Within r2SCAN meta-GGA, the (110) Ga12Mn surface (Im-3m) (outermost layer half a plane of Ga, subsurface 4 Ga) is found to have a change in distance of the outermost Ga atoms from the slab midplane on relaxation of -0.76 Å. Within r2SCAN meta-GGA, the (0001) surface of LaPd2In (P63/mmc) (ending in half a plane of La over Pd) is found to have a change in distance of the outermost La atoms from the slab midplane on relaxation of -0.33 Å. the (0001) Zr5GeSb3 surface (P63/mcm) (outermost layer half a plane of Zr2Ge, subsurface Zr3Sb3) was studied in r2SCAN meta-GGA, where its change in distance of the outermost Zr atoms from the slab midplane on relaxation equals -0.21 Å and its change in distance of the outermost Ge atoms from the slab midplane on relaxation equals -0.13 Å. the (001) La2Sr3N4 surface (C2/m) (outermost layer La, subsurface N) was studied in r2SCAN meta-GGA, where its change in distance of the outermost La atoms from the slab midplane on relaxation equals -0.06 Å. Within r2SCAN meta-GGA, the (101) AlCu surface (Pmma) (outermost layer Al, subsurface Cu) is found to have a change in distance of the outermost Al atoms from the slab midplane on relaxation of -0.09 Å. The (103) surface of Ba2Ag2NiO2Se2 (I4/mmm) (ending in half a plane of OSe2 over BaAg) was studied in r2SCAN meta-GGA, where its change in distance of the outermost O atoms from the slab midplane on relaxation equals -0.51 Å. the (001) Sn2Ta surface (Fddd) (outermost layer half a plane of Sn, subsurface Sn) was studied in r2SCAN meta-GGA, where its change in distance of the outermost Sn atoms from the slab midplane on relaxation equals -0.48 Å. The (110) surface of HoPt2 (Fd-3m) (ending in half a plane of Pt over HoPt) was studied in r2SCAN meta-GGA, where its change in distance of the outermost Pt atoms from the slab midplane on relaxation equals -0.21 Å. Within r2SCAN meta-GGA, the (112) surface of CaPdAgGe2 (I-4m2) (ending in Ge over CaPdAg) is found to have a change in distance of the outermost Ge atoms from the slab midplane on relaxation of 0.11 Å. the (100) AlYSr2S5 surface (Cmc21) (outermost layer AlYSr2S5, subsurface AlYSr2S5) was studied in r2SCAN meta-GGA, where its change in distance of the outermost Al atoms from the slab midplane on relaxation equals -0.41 Å, its change in distance of the outermost Y atoms from the slab midplane on relaxation equals -0.25 Å and its change in distance of the outermost Sr atoms from the slab midplane on relaxation equals -0.25 Å. the (001) ordered CuIn0.5Al0.5S2 surface (I-42m) (outermost layer half a plane of Cu, subsurface 2 S) was studied in r2SCAN meta-GGA, where its change in distance of the outermost Cu atoms from the slab midplane on relaxation equals -1.04 Å. the (001) AgAsF7 surface (Pnma) (outermost layer 2 F (out of AsF2), subsurface F, As (out of AsF2) and F) was studied in r2SCAN meta-GGA, where its change in distance of the outermost F atoms from the slab midplane on relaxation equals -0.21 Å.